First-principles data

r²SCAN predicts that Cu2YLiAs2 [P-3m1, no. 164] has an energy above the convex hull of 4 meV atom⁻¹, an E_coh of 4.02 eV per atom, a Fermi-level density of states of 0.05 per eV per atom, a γ_band of 0.72 mJ/(mol K²) and a ρ_calc of 6.29 g/cm^3.

PBEsol+DMFT predicts that Ir2FeW [P4/mmm, no. 123] has a Sommerfeld coefficient γ of 7.328 mJ/(mol K²).

r²SCAN gives AlCu5Pd2 [Pbam, no. 55] an energy above the convex hull of 35 meV atom⁻¹, an E_coh of 4.19 eV per atom, a Fermi-level density of states of 0.24 per eV per atom, a γ_band of 4.56 mJ/(mol K²) and a ρ_calc of 9.18 g/cm^3.

r²SCAN predicts that In4Ag2RhBa [R-3m, no. 166] has an energy above the convex hull of 96 meV atom⁻¹, an E_coh of 3.18 eV per atom, a Fermi-level density of states of 0.35 per eV per atom, a γ_band of 6.56 mJ/(mol K²) and a ρ_calc of 7.80 g/cm^3.

PBEsol+DMFT predicts that Mo3AgO8 [C2/m] has a Sommerfeld coefficient γ of 12.29 mJ/(mol K²).

r²SCAN predicts that Ba2HfVS6 [Fm-3m] has an energy above the convex hull of 99 meV atom⁻¹, an E_coh of 5.09 eV per atom, a Fermi-level density of states of 0.62 per eV per atom, a γ_band of 14.5 mJ/(mol K²), a ρ_calc of 5.02 g/cm^3 and a formation energy with SOC of -1.809 eV per atom.

first-order quasi-harmonic phonons in HSE06 (with r2SCAN's k-mesh correction) predicts that wurtzite-derived magnesium germanium nitride (MgGeN2) has an αL (directional avg., 300 K, HSE06) of 4.1 ×10⁻⁶ K⁻¹, an average linear CTE (300–1000 K, HSE06) of 5.8 ×10⁻⁶ K⁻¹, a thermodynamic Grüneisen parameter at 300 K calculated with the HSE06 hybrid functional of 0.82, a (∂P/∂T)_V at 300 K (HSE06) of 1.97 MPa/K, a HSE06 bulk modulus (Reuss average) at 300 K of 160.1 GPa and a specific heat at constant pressure at 300 K calculated with HSE06 of 68.0 J/(mol K).

PBEsol+DMFT gives the (11-20) surface of delta-Al3Ni2 [P-3m1] (4.0 Å film) a Sommerfeld coefficient γ of 10.950 mJ/(mol K²).

r2SCAN+rVV10 predicts that ZnHgTe2 [Cm, no. 8] has an isochoric heat capacity CV at T = 50 K of 51.6 J/(mol K), an isochoric heat capacity CV at T = 100 K of 80.0 J/(mol K), an isochoric heat capacity CV at T = 200 K of 94.0 J/(mol K), an isochoric heat capacity CV at T = 298 K of 97.2 J/(mol K), an isochoric heat capacity CV at T = 600 K of 99.2 J/(mol K) and an isochoric heat capacity CV at T = 1000 K of 99.6 J/(mol K).

r²SCAN predicts that PaRu3 [Pm-3m] has an energy above the convex hull of 0.0 meV atom⁻¹, an E_coh of 6.69 eV per atom, a Fermi-level density of states of 1.01 per eV per atom, a γ_band of 9.48 mJ/(mol K²), a ρ_calc of 13.71 g/cm^3 and a formation energy with SOC of -0.399 eV per atom.

r²SCAN predicts that Sn2Pd9Ti [P4/mmm, no. 123] has an energy above the convex hull of 0.0 meV atom⁻¹, an E_coh of 4.56 eV per atom, a Fermi-level density of states of 0.20 per eV per atom, a γ_band of 5.6 mJ/(mol K²), a ρ_calc of 11.03 g/cm^3 and a formation energy with SOC of -0.551 eV per atom.

r²SCAN gives Ir3Si [I4/mcm, no. 140] an entropy of lattice vibrations at 50 K of 11.6 J/(mol K), an entropy of lattice vibrations at 100 K of 40.8 J/(mol K), an entropy of lattice vibrations at 200 K of 91.6 J/(mol K), an entropy of lattice vibrations at 298 K of 127.2 J/(mol K), an entropy of lattice vibrations at 600 K of 194.0 J/(mol K) and an entropy of lattice vibrations at 1000 K of 244.0 J/(mol K).

r²SCAN predicts that Al4Au6La [P-6m2, no. 187] has an energy above the convex hull of 11 meV atom⁻¹, an E_coh of 4.11 eV per atom, a Fermi-level density of states of 0.35 per eV per atom, a γ_band of 9.0 mJ/(mol K²), a ρ_calc of 11.72 g/cm^3 and a formation energy with SOC of -0.600 eV per atom.

r²SCAN predicts that Ir3ThB2 [P6/mmm, no. 191] has an entropy of lattice vibrations at 50 K of 28.8 J/(mol K), an entropy of lattice vibrations at 100 K of 75.6 J/(mol K), an entropy of lattice vibrations at 200 K of 145.2 J/(mol K), an entropy of lattice vibrations at 298 K of 195.0 J/(mol K), an entropy of lattice vibrations at 600 K of 292.8 J/(mol K) and an entropy of lattice vibrations at 1000 K of 367.2 J/(mol K).

PBEsol+DMFT gives Al3Ni2CoZr2Hf [Amm2, no. 38] (+1% biaxial strain in the (001) plane) a Sommerfeld coefficient γ of 16.110 mJ/(mol K²).

r²SCAN predicts that La10Ge3Sb3 [P-62m] has an energy above the convex hull of 56 meV atom⁻¹, an E_coh of 4.65 eV per atom, a Fermi-level density of states of 0.71 per eV per atom, a γ_band of 26.7 mJ/(mol K²), a ρ_calc of 6.39 g/cm^3 and a formation energy with SOC of -0.986 eV per atom.

r2SCAN+U predicts that hexagonal InFeO3 has an isochoric heat capacity CV at T = 50 K of 12.5 J/(mol K), an isochoric heat capacity CV at T = 100 K of 36.5 J/(mol K), an isochoric heat capacity CV at T = 200 K of 76.5 J/(mol K), an isochoric heat capacity CV at T = 298 K of 97.0 J/(mol K), an isochoric heat capacity CV at T = 600 K of 116.5 J/(mol K) and an isochoric heat capacity CV at T = 1000 K of 121.5 J/(mol K).

r²SCAN gives Fe86P14 glass (remark: a learned potential made the glass; some cells are partly ordered) a vibrational contribution to the entropy at 300 K of 3.49 k_B per atom and a ZPE of 38.8 meV atom⁻¹.

r²SCAN predicts that Pt5CoV4 [Pmmm, no. 47] has an energy above the convex hull of 58 meV atom⁻¹, an E_coh of 5.71 eV per atom, a Fermi-level density of states of 0.68 per eV per atom, a γ_band of 16.1 mJ/(mol K²), a ρ_calc of 14.62 g/cm^3 and a formation energy with SOC of -0.528 eV per atom.

PBEsol+DMFT predicts that CoAl2 [Cmcm] has a Sommerfeld coefficient γ of 4.356 mJ/(mol K²).

r²SCAN gives RhNiCo2 [I-4m2, no. 119] an energy above the convex hull of 17 meV atom⁻¹, an E_coh of 4.90 eV per atom, a Fermi-level density of states of 0.71 per eV per atom, a γ_band of 6.72 mJ/(mol K²) and a ρ_calc of 9.92 g/cm^3.

PBEsol+DMFT predicts that RuW2 [P-3m1, no. 164] (on the lattice of V2Ru) has a Sommerfeld coefficient γ of 7.110 mJ/(mol K²).

PBEsol+DMFT gives SnAl5Pd3Ru3 [Cmm2, no. 35] (+1% biaxial strain in the (001) plane, other dimensions held) a Sommerfeld coefficient γ of 6.22 mJ/(mol K²).

r²SCAN gives Fe2CaGe3 [Cmcm, no. 63] an energy above the convex hull of 167 meV atom⁻¹, an E_coh of 3.99 eV per atom, a Fermi-level density of states of 0.17 per eV per atom, a γ_band of 2.40 mJ/(mol K²) and a ρ_calc of 6.09 g/cm^3.